First-principles data

## MnCu₄Sn (F-43m, #216)
DFT (r2SCAN) results
quadrupole coupling size (Cu): 35.1 MHz
highest NQR line (Cu): 17.5 MHz
field gradient Vzz (Sn): 0.21 ×10²¹ V/m²
field gradient's asymmetry (Sn): 0.00

## K2NpBr2Cl4 (I4/mmm)
r²SCAN+U results
quadrupole coupling size (Br): 43.4 MHz
highest NQR line (Br): 21.7 MHz
field gradient Vzz (Cl): 2.52 ×10²¹ V/m²
field gradient's asymmetry (Cl): 0.29
quadrupole coupling size (Cl): 4.98 MHz
highest NQR line (Cl): 2.53 MHz

## Rb₂HfBr₄F₂ (C2/m, #12)
r²SCAN+rVV10 results
quadrupole coupling size (Hf): 3899 MHz
highest NQR line (Hf): 835 MHz
field gradient Vzz (Br): 15.9 ×10²¹ V/m²
field gradient's asymmetry (Br): 0.48
quadrupole coupling size (Br): 118 MHz
highest NQR line (Br): 61.4 MHz

## La₃Mg₂Au₃In (Amm2, #38)
DFT (r2SCAN) results
quadrupole coupling size (In): 117 MHz
highest NQR line (In): 19.5 MHz

## La₂Sc₂Si₂C (I4/mmm, #139)
DFT (r2SCAN) results
quadrupole coupling size (Sc): 54.9 MHz
highest NQR line (Sc): 11.8 MHz
field gradient Vzz (Si): -0.02 ×10²¹ V/m²
field gradient Vzz (C): 0.63 ×10²¹ V/m²
field gradient's asymmetry (C): 0.00

## SrCrCuAs₂ (I-4m2, #119)
DFT (r2SCAN) results
quadrupole coupling size (Cr): 7.15 MHz
highest NQR line (Cr): 3.57 MHz
field gradient Vzz (Cu): 2.06 ×10²¹ V/m²
field gradient's asymmetry (Cu): 0.00
quadrupole coupling size (Cu): 11.0 MHz
highest NQR line (Cu): 5.49 MHz

## Sr₂Mg₆Ga₃ (P-62m, #189)
DFT (r2SCAN) results
quadrupole coupling size (Ga): 10.6 MHz
highest NQR line (Ga): 5.79 MHz

## C6H16Br4Cu2N2 (P21/c)
r²SCAN+rVV10 results
quadrupole coupling size (Cu): 8.57 MHz
highest NQR line (Cu): 4.61 MHz

## Rb₂PdBrCl₃ (Amm2, #38)
r²SCAN+rVV10 results
quadrupole coupling size (Br): 296 MHz
highest NQR line (Br): 148 MHz

## C₁₄H₁₅F₆IrO (P-1, #2)
r²SCAN+rVV10 results
quadrupole coupling size (O): 0.817 MHz
highest NQR line (O): 0.227 MHz

## KHg2O2I (P6222)
r²SCAN+rVV10 results
quadrupole coupling size (O): 8.04 MHz
highest NQR line (O): 2.15 MHz
field gradient Vzz (I): 4.97 ×10²¹ V/m²
field gradient's asymmetry (I): 0.17
quadrupole coupling size (I): 82.7 MHz
highest NQR line (I): 24.7 MHz

## NbNiIr (P6₃/mmc, #194)
DFT (r2SCAN) results
quadrupole coupling size (Ni): 5.05 MHz
highest NQR line (Ni): 2.53 MHz

## MgMnAs₂O₇ (P2₁/c, #14)
r²SCAN+U results
quadrupole coupling size (Mn): 47.4 MHz
highest NQR line (Mn): 14.2 MHz

## YFeCuSi2 (I-4m2)
DFT (r2SCAN) results
quadrupole coupling size (Cu): 3.24 MHz
highest NQR line (Cu): 1.64 MHz
field gradient Vzz (Si): -2.14 ×10²¹ V/m²
field gradient's asymmetry (Si): 0.87

## cubic Ni₃B₇O₁₃I boracite
r²SCAN+U results
quadrupole coupling size (I): 20.8 MHz
highest NQR line (I): 6.23 MHz

## Co₂Ni₅Pd₂ (C2/m, #12)
DFT (r2SCAN) results
quadrupole coupling size (Pd): 15.1 MHz
highest NQR line (Pd): 4.28 MHz